monoclinic Sc4Se3STe2 in C2 | HISS | lowest optical phonon at the zone centre (negative if imaginary) 27.54 cm⁻¹
Zr4Nb3 in I4/mmm | r2SCAN | lowest optical phonon at the zone centre (negative if imaginary) 49.59 cm⁻¹
orthorhombic BaSi2 in Pnma, +0.5% uniaxial strain along [001] | PBEsol | lowest optical phonon at the zone centre (negative if imaginary) 54.33 cm⁻¹
cubic SnCoIrMn in F-43m | PET-OMat-S (machine-learned potential) | lowest optical phonon at the zone centre (negative if imaginary) 158.0 cm⁻¹
Fe2Rh in Fd-3m | HSE06 | lowest optical phonon at the zone centre (negative if imaginary) -57.15 cm⁻¹
rhombohedral TaV2TiC4 in R3m | PET-OMat-S (machine-learned potential) | lowest optical phonon at the zone centre (negative if imaginary) 112.7 cm⁻¹
MgSnBr6 in R-3, +3% biaxial strain in the (0001) plane | r2SCAN | lowest optical phonon at the zone centre (negative if imaginary) 53.91 cm⁻¹ | mean electronic relative permittivity 4.360 | long-wavelength refractive index (mean over directions) 2.088
rhombohedral AlGa2Tl2N5 in R3m | PBEsol | lowest optical phonon at the zone centre (negative if imaginary) 38.15 cm⁻¹
tetragonal Ta2Hf3C3N2 in I4/mmm | SevenNet-0 (machine-learned potential) | lowest optical phonon at the zone centre (negative if imaginary) 59.74 cm⁻¹
orthorhombic SnNi2Hf2 in Cmmm | PBEsol | lowest optical phonon at the zone centre (negative if imaginary) 85.35 cm⁻¹
orthorhombic NiVSi in Imma | SevenNet-l3i5 (machine-learned potential) | lowest optical phonon at the zone centre (negative if imaginary) 118.5 cm⁻¹
BiSb3Se4Te2 in Pm | rVV10 | lowest optical phonon at the zone centre (negative if imaginary) 35.54 cm⁻¹